| crystal | symmetry | system | theory | site-averaged isomer shift δIS (CaSnO₃ or SnO₂ reference) [mm/s] |
|---|---|---|---|---|
| RhPd2Sn2 | Cmc21 | 119Sn Mössbauer spectrum | r²SCAN | 1.60 |
| Sn₆AsTe₃S₂ | C2/m | 119Sn Mössbauer spectrum | r²SCAN+rVV10 | 3.37 |
| Sc3Ag4Sn4 | Immm | 119Sn Mössbauer spectrum | r²SCAN | 1.72 |
| La21Fe8Sn7C12 | Fm-3m | 119Sn Mössbauer spectrum | r²SCAN | 1.87 |
| Co₂Sn₃Te₃ | R3̄ | 119Sn Mössbauer spectrum | r²SCAN | 2.36 |
| Ba₂RhIr₃Sn₄ | P4̄m2 | 119Sn Mössbauer spectrum | r²SCAN | 1.72 |
| Y₂Pd₃CuSn₄ | P4̄m2 | 119Sn Mössbauer spectrum | r²SCAN | 1.65 |
| SrCa₂Sn₉ | P4/mmm | 119Sn Mössbauer spectrum | r²SCAN | 2.60 |